[r2SCAN] Ca₃(AsO₄)₂ (C2/m, monoclinic) (remark: has imaginary modes): phonon ω_min (imaginary modes negative) = -52 cm⁻¹, max. phonon frequency = 886 cm⁻¹, highest Γ-point LO phonon wavenumber = 886 cm⁻¹
[r2SCAN+U] BaLa3Cr3TiO12 (Pmmm) (remark: has imaginary modes): phonon ω_min (imaginary modes negative) = -172 cm⁻¹, max. phonon frequency = 804 cm⁻¹
[r2SCAN] CuInZrS₃ (Cmcm, orthorhombic) (remark: has imaginary modes): phonon ω_min (imaginary modes negative) = -18 cm⁻¹, max. phonon frequency = 339 cm⁻¹
[r2SCAN+U] Sr₃Fe₂MoO₉ (P-3m1, trigonal) (remark: has imaginary modes): phonon ω_min (imaginary modes negative) = -110 cm⁻¹, max. phonon frequency = 829 cm⁻¹
[r2SCAN+rVV10] CsSn₂Br₅ (I4/mcm, tetragonal) (remark: has imaginary modes): phonon ω_min (imaginary modes negative) = -32 cm⁻¹, max. phonon frequency = 188 cm⁻¹, highest Γ-point LO phonon wavenumber = 188 cm⁻¹
[r2SCAN+U] Ti₂Sn(PO₄)₃ (R-3c, rhombohedral) (remark: has imaginary modes): phonon ω_min (imaginary modes negative) = -296 cm⁻¹
[r2SCAN] RbReO₃S (P2₁/c, monoclinic) (remark: has imaginary modes): phonon ω_min (imaginary modes negative) = -29 cm⁻¹, max. phonon frequency = 988 cm⁻¹, highest Γ-point LO phonon wavenumber = 986 cm⁻¹
[r2SCAN] Cs₂CO₃ (P6₃/mmc, hexagonal) (remark: has imaginary modes): phonon ω_min (imaginary modes negative) = -39 cm⁻¹, max. phonon frequency = 1471 cm⁻¹, highest Γ-point LO phonon wavenumber = 1471 cm⁻¹
[r2SCAN+rVV10] BiScS₂ (C2/c, monoclinic) (remark: has imaginary modes): phonon ω_min (imaginary modes negative) = -46 cm⁻¹, max. phonon frequency = 385 cm⁻¹
[r2SCAN] CsInMo₂O₈ (P-3m1, trigonal) (remark: has imaginary modes): phonon ω_min (imaginary modes negative) = -34 cm⁻¹, max. phonon frequency = 989 cm⁻¹
[r2SCAN+rVV10] Sn₄TeSe₂S (P2/m, monoclinic) (remark: has imaginary modes): phonon ω_min (imaginary modes negative) = -84 cm⁻¹
[r2SCAN] NH4LiSO4 (Pna21) (remark: has imaginary modes): phonon ω_min (imaginary modes negative) = -62 cm⁻¹, max. phonon frequency = 3472 cm⁻¹, highest Γ-point LO phonon wavenumber = 3472 cm⁻¹
[r2SCAN] La₄RuCd (F-43m, cubic) (remark: has imaginary modes): phonon ω_min (imaginary modes negative) = -27 cm⁻¹, max. phonon frequency = 140 cm⁻¹
[r2SCAN+U] CaNiPtO4 (Imma) (remark: has imaginary modes): phonon ω_min (imaginary modes negative) = -44 cm⁻¹, max. phonon frequency = 672 cm⁻¹, highest Γ-point LO phonon wavenumber = 672 cm⁻¹
[r2SCAN+U] TiMoF₆ (C2/m, monoclinic) (remark: has imaginary modes): phonon ω_min (imaginary modes negative) = -59 cm⁻¹, max. phonon frequency = 673 cm⁻¹, highest Γ-point LO phonon wavenumber = 671 cm⁻¹
[r2SCAN+rVV10] AgBi₅S₈ (F-43m, cubic) (remark: has imaginary modes): phonon ω_min (imaginary modes negative) = -10 cm⁻¹, max. phonon frequency = 314 cm⁻¹
[r2SCAN+rVV10] BaSrSn₂Se₄ (P2/m, monoclinic) (remark: has imaginary modes): phonon ω_min (imaginary modes negative) = -38 cm⁻¹, max. phonon frequency = 183 cm⁻¹, highest Γ-point LO phonon wavenumber = 183 cm⁻¹
[r2SCAN+rVV10] BiAsSe₃ (R3m, rhombohedral) (remark: has imaginary modes): phonon ω_min (imaginary modes negative) = -46 cm⁻¹, max. phonon frequency = 222 cm⁻¹, highest Γ-point LO phonon wavenumber = 221 cm⁻¹
[r2SCAN+rVV10] RbSn₂Br₅ (I4/mcm, tetragonal) (remark: has imaginary modes): phonon ω_min (imaginary modes negative) = -18 cm⁻¹, max. phonon frequency = 188 cm⁻¹, highest Γ-point LO phonon wavenumber = 188 cm⁻¹
[r2SCAN+U] FrV(PO₄)₂ (C2/m, monoclinic) (remark: has imaginary modes): phonon ω_min (imaginary modes negative) = -56 cm⁻¹, max. phonon frequency = 1240 cm⁻¹, highest Γ-point LO phonon wavenumber = 1239 cm⁻¹
[r2SCAN+U] AlV3O6 (C2) (remark: has imaginary modes): phonon ω_min (imaginary modes negative) = -305 cm⁻¹
[r2SCAN+rVV10] BaSn3Te4 (Cmmm) (remark: has imaginary modes): phonon ω_min (imaginary modes negative) = -63 cm⁻¹, max. phonon frequency = 141 cm⁻¹, highest Γ-point LO phonon wavenumber = 140 cm⁻¹
[r2SCAN] Nb₉VO₂₅ (I-4, tetragonal) (remark: has imaginary modes): phonon ω_min (imaginary modes negative) = -137 cm⁻¹, max. phonon frequency = 1024 cm⁻¹, highest Γ-point LO phonon wavenumber = 1004 cm⁻¹
[r2SCAN+rVV10] AsTeSe₂ (P1, triclinic) (remark: has imaginary modes): phonon ω_min (imaginary modes negative) = -12 cm⁻¹, max. phonon frequency = 273 cm⁻¹, highest Γ-point LO phonon wavenumber = 272 cm⁻¹